Simulation summary

formula & space group & functional & remark & result \\
\hline
Co2 In3 Ni1 & No. 123 & r2SCAN & doubtful & volume of the conventional unit cell 90.61 Å³; number of atoms in the cell 6 \\
Hf2Ti2C3 & C2/m & SOGGA & - & unit cell volume 177.2 Å³; number of atoms in the cell 14 \\
(SeCl3)(SO3Cl) & P-1 & r2SCAN+D4 & - & unit cell volume (18 atoms) 386.8 Å³ \\
Hg1 In2 O6 Zn2 & No. 160 & PBEsol & - & volume of the unit cell (hexagonal axes, 33 atoms) 447.8 Å³ \\
Y3MgPd4 & P4/mmm & r2SCAN & - & unit cell volume 161.5 Å³; number of atoms in the cell 8 \\
Ir1 Ni1 Ti1 Zn1 & No. 119 & HSE06 & - & unit-cell volume 106.3 Å³; number of atoms in the cell 8 \\
Bi1 In1 Sn1 & No. 216 & PET-OMAD-S (machine-learned potential) & - & volume of the unit cell 375.6 Å³; number of atoms in the cell 12 \\
Ag1 Bi1 In2 S2 & No. 119 & r2SCAN & - & unit-cell volume (Z = 2) 345.9 Å³ \\